First-principles data

DFT (r2SCAN) gives Na2BaSr2Sn2 in R-3m an average Bader volume of Na of 11.8 Å³, an average Bader volume of Ba of 35.5 Å³, an average Bader volume of Sr of 25.7 Å³ and an average Bader volume of Sn of 73.2 Å³.
r2SCAN+rVV10 predicts that Cs4AuCl3 in Cmmm has an average Bader volume of Cs of 39.9 Å³, an average Bader volume of Au of 49.2 Å³ and an average Bader volume of Cl of 40.0 Å³.
r2SCAN+U gives Sr2MnZrO6 in Fm-3m an average Bader volume of Sr of 15.9 Å³, an average Bader volume of Mn of 6.5 Å³, an average Bader volume of Zr of 9.6 Å³ and an average Bader volume of O of 12.7 Å³.
DFT (r2SCAN) predicts that NaGa3O2F6 in P-3m1 has an average Bader volume of Na of 8.2 Å³, an average Bader volume of Ga of 7.0 Å³, an average Bader volume of O of 15.8 Å³ and an average Bader volume of F of 14.8 Å³.